Computed values

Within HSE, C18H14N2O (space group C2/c) is found to have a theoretical direct gap E<sub>g</sub>^dir of 2.65 eV and a theoretical band gap in the presence of spin-orbit coupling of 2.63 eV.

YCuSi (space group I4<sub>1</sub>md, tetragonal) was studied in r²SCAN, where its intraband plasma frequency equals 4.11 eV, its r.m.s. Fermi speed equals 4.57 ×10⁵ m/s, its ρ<sub>0</sub> × λ equals 14.0 ×10⁻¹⁶ Ω m², its smallest principal plasma frequency equals 4.07 eV, its plasma frequency along the direction where it is highest equals 4.20 eV and its ρλ along the most favorable axis equals 13.2 ×10⁻¹⁶ Ω m².

Within r2SCAN shifted to the HSE06 gap, SrZrO<sub>2</sub>S (space group P4mm, tetragonal) is found to have an E<sub>onset</sub> (direct absorption, α = 1/μm) of 5.27 eV, a theoretical absorption edge offset above E<sub>g</sub> of 1.11 eV, an E<sub>onset</sub> (direct absorption, α = 10/μm) of 5.36 eV, a linear absorption coefficient (direct transitions, 589 nm) of 0.00 per μm and a maximum theoretical PV efficiency for a 0.5-micrometer-thick absorber (direct absorption only) of 0.0 %.

Within GGA-PBEsol, Na<sub>2</sub>Ni<sub>3</sub>Se<sub>4</sub> (space group Fmmm, orthorhombic) is found to have a Debye temperature derived from elastic moduli of 181.2 K.

Within GGA-PBEsol, CoPdPt<sub>7</sub> (space group Fmm2, orthorhombic) is found to have a total magnetic moment per atom of 0.44 μ_B/atom.

Fr<sub>2</sub>(HF<sub>2</sub>)F<sub>2</sub> (space group P4/mmm, tetragonal) was studied in r²SCAN, where its max. atomic-sphere spin moment m<sub>s</sub> equals 0.48 μ_B.

Within r²SCAN, Ti<sub>4</sub>Re<sub>3</sub>Ni (space group Im-3m, cubic) is found to have a root-mean-square Fermi speed ⟨v_F²⟩^(1/2) of 4.20 10⁵ m/s, an ω<sub>p</sub> (E ∥ a) of 5.01 eV, a b-axis plasma energy ħω_p of 5.01 eV and an unscreened plasma frequency along c of 5.01 eV.

Bi<sub>2</sub>ZnSe<sub>4</sub> (space group C2/m, monoclinic) was studied in r2SCAN+rVV10, where its hull distance equals 61 meV per atom, its cohesion energy equals 3.00 eV per atom, its volumetric mass density equals 7.26 g/cc and its SOC-corrected formation energy equals -0.414 eV per atom.

Within r²SCAN, Hf<sub>2</sub>SbAs (space group R3m, rhombohedral) is found to have a shear modulus μ of 65.4 GPa, a modulus of elasticity of 166 GPa, a Poisson ratio of 0.27, a volumetric mass density of 10.6 g/cc, a bulk modulus under hydrostatic loading of 119 GPa and a universal anisotropy factor A<sub>U</sub> of 0.96.

YPdPtIn (space group P-3m1, trigonal) was studied in r²SCAN, where its theoretical band gap equals 0.00 eV.

The (01-12) face of Ni<sub>8</sub>Be<sub>3</sub>AlSi<sub>4</sub> (space group R3, rhombohedral) (no spin) was studied in r²SCAN, where its surface formation energy equals 2.06 J/m2.

The (1 0 1) face of AgRuO<sub>4</sub> (space group I4<sub>1</sub>/a, tetragonal) (outermost layer Ag, subsurface O) was studied in r²SCAN, where its isotropic surface stress f (tensile positive) equals 0.3 N/m.

LiMnP<sub>4</sub>O<sub>12</sub> (space group P1, triclinic) was studied in HSE, where its maximum absolute local magnetic moment on Mn (atomic-sphere integration) equals 3.32 μ_B.

Within rVV10, C<sub>5</sub>H<sub>3</sub>ClN<sub>2</sub>O<sub>2</sub> (space group P1, triclinic) (at 6 GPa) (remark: without LO-TO splitting) is found to have a highest-frequency Γ mode without LO–TO splitting of 3192 cm⁻¹.

Within r²SCAN, half-Heusler ScPtSb (space group F-43m, cubic) is found to have a mean polar LO phonon energy of 24 meV.

Within r2SCAN+rVV10, Bi<sub>3</sub>PSe<sub>3</sub> (space group P2<sub>1</sub>/m, monoclinic) is found to have an electron effective mass of 0.32 mₑ.